According to a search for surface states (r²SCAN), chalcopyrite CdGeP₂ (remark: may differ on a face or cut of like energy) has a theoretical reach of empty surface states into the gap of 0.32 eV, a theoretical reach of filled surface states into the gap of 0.00 eV and a theoretical part of the gap that surface states fill of 0.32 eV.